Calculated properties

According to DFT (r2SCAN), the (001) surface of MgSc8(SH)6Se2S8 (C2) has a surface energy σ of 0.38 J/m2. At the DFT (r2SCAN) level, ZrPdAs (P-62m) shows a modulus of rigidity (G) of 59.3 GPa, a Young's modulus of 158 GPa, a transverse contraction ratio of 0.33, a ρ of 8.73 g/cm³, a bulk modulus of elasticity of 153 GPa and a universal elastic anisotropy index of 0.24. According to r2SCAN+rVV10, AsCoO4 (Pnc2, No. 30) has a calculated Eg of 1.09 eV. According to DFT (r2SCAN), PtSe3Sn (C2/m, No. 12) has a calculated minimum direct band gap of 1.060 eV. At the DFT (r2SCAN) level, CaF5Zn (C2/c, No. 15) shows a ħω_p of 1.14 eV, a root-mean-square Fermi velocity of 1.74 ×10⁵ m/s, a ρλ of 67.3 ×10⁻¹⁶ Ω m², a plasma frequency along the direction where it is lowest of 0.86 eV, a Drude plasma energy (maximum over directions) of 1.41 eV and a product of resistivity and electron mean free path along the most favourable axis of 44.9 ×10⁻¹⁶ Ω m². At the r2SCAN+U level, Br9Cs3Li2U (P-3m1, No. 164) shows a Js of 0.044 T. At the DFT (r2SCAN) level, AgAl2Au2Sc (P-3m1, No. 164) shows a zz component of the Sc electric-field-gradient tensor in its principal axis system of -1.48 ×10²¹ V/m², a ηQ(Sc) of 0.00, an abs(CQ) for Sc of 7.88 MHz, a highest nuclear quadrupole resonance frequency of scandium of 1.69 MHz, a zz component of the Ag electric-field-gradient tensor in its principal axis system of -3.32 ×10²¹ V/m² and a ηQ(Ag) of 0.00. According to r2SCAN+rVV10, C7H8O3S (P212121, No. 19) has an atomic volume of 9.2 Å³/atom. According to DFT (r2SCAN), ErLiS2 (R-3m, No. 166) has a compression modulus of 53 GPa. According to r2SCAN+SOC, hole transport in stannite copper magnesium tin selenide (remark: The undoped crystal's own electrons and holes change the coefficient by 10 μV/K or more up to 10¹⁸ per cm³ at 300 K, up to 10¹⁹ at 600 K and up to 10²⁰ at 900 K, and the second set's often at heavier doping and lower temperature too. Those values, of which some even have their sign reversed, hang on the gap, and on giving electrons and holes the same relaxation time. r2SCAN usually makes a gap too narrow. HSE06 gives these bands a gap of 0.91 eV) has a Seebeck coefficient S at T = 900 K and doping concentration 1e+18 cm⁻³ of -75 μV K⁻¹, a Seebeck coefficient S at T = 900 K and doping concentration 1e+19 cm⁻³ of 4 μV K⁻¹, a Seebeck coefficient S at T = 900 K and doping concentration 1e+20 cm⁻³ of 303 μV K⁻¹ and a Seebeck coefficient S at T = 900 K and doping concentration 1e+21 cm⁻³ of 171 μV K⁻¹. According to hybrid DFT (HSE06), HfIn4S6Se2 (R3m, No. 160) has a calculated minimum vertical gap between the valence and conduction bands of 1.75 eV. At the DFT (r2SCAN) level, Co15Ni2Zr2 (R-3m, No. 166) shows a Zr 4d partial density of states at the Fermi level per eV per Zr atom of 0.61, a Co 3d partial density of states at the Fermi level per eV per Co atom of 0.71 and a Ni 3d partial density of states at the Fermi level per eV per Ni atom of 0.62. At the r2SCAN+rVV10 level, C14H18N4 (Pc, No. 7) shows a bandgap pressure coefficient αP of -88.2 meV/GPa, a calculated band gap volume deformation potential of 0.93 eV, a calculated hydrostatic deformation potential of the lowest direct gap (dE/d ln V) of 0.80 eV and a bulk modulus of elasticity of 10.5 GPa. According to r2SCAN+rVV10 with HSE06 band edges, monolayer WSSe (Se side down) on TaC(100) (remark: this method failed a lab check: a barrier's change between two contacts, against spectra) has a Schottky barrier height for electrons of 0.451 eV and a Schottky barrier height for holes of 1.479 eV. According to DFT (r2SCAN), AlCrMn2 (P4/mmm, No. 123) has a total magnetic moment per atom of 1.03 Bohr magnetons per atom. At the r2SCAN+SOC level, Ba2TiSe4 (P21/m) shows a spin splitting of the valence band of 0.00 meV, a spin-splitting parameter α of the valence band of 0.00 eV Å, a spin-orbit-induced spin splitting in the conduction band of 0.00 meV and a spin-splitting strength α in the conduction band of 0.00 eV Å. At the r2SCAN+U level, GeMnNi2O6 (R3, No. 146) shows a modulus of rigidity (G) of 117 GPa, a Young's modulus of 297 GPa, a transverse contraction ratio of 0.27, a ρ of 6.01 g/cm³, a bulk modulus of elasticity of 218 GPa and a universal elastic anisotropy index of 0.08. At the DFT (r2SCAN) level, Ge6Nd2Zn3 (Cmcm, No. 63) shows a product of resistivity and electron mean free path along the least favourable axis of 83.6 ×10⁻¹⁶ Ω m². According to r2SCAN+rVV10, CdLi2SnTe4 (Pmn21, No. 31) has an enthalpy of formation of -0.64 eV atom⁻¹. At the TPSS level, Pt6AgAu (P4/mmm) (+3% biaxial strain in the (001) plane, other dimensions held) shows a DOS near EF (about ±0.2 eV) of 0.994 states/eV per atom. At the DFT (r2SCAN) level, CoPt2Rh6 (C2/m, No. 12) shows a ħω_p of 5.26 eV, a root-mean-square Fermi velocity of 3.46 ×10⁵ m/s, a ρλ of 7.04 ×10⁻¹⁶ Ω m², a plasma frequency along the direction where it is lowest of 4.92 eV, a Drude plasma energy (maximum over directions) of 5.60 eV and a product of resistivity and electron mean free path along the most favourable axis of 6.43 ×10⁻¹⁶ Ω m². According to DFT (r2SCAN), CrN2Ta (R3m, No. 160) has a ρ of 11.01 g/cm³, an energy of cohesion of 6.32 eV atom⁻¹ and a D(EF) of 0.069 per eV per atom. According to r2SCAN+rVV10 with HSE06 band edges, Li on Mg's site in MgCd4Te5 (I-4m2) (in the growth that favours it most) has an E_form (EF at midgap) of 0.22 eV. According to DFT (r2SCAN), ScMnPt2 (Pmmm) has a ρ of 12.50 g/cm³, an energy relative to competing phases of 26 meV atom⁻¹, an energy of cohesion of 5.68 eV atom⁻¹ and a D(EF) of 0.33 per eV per atom.